| compound | symmetry | functional | magnetic moment [μB per formula unit] |
|---|---|---|---|
| potassium perruthenate (KRuO4) | I41/a | PBE | 1.00 |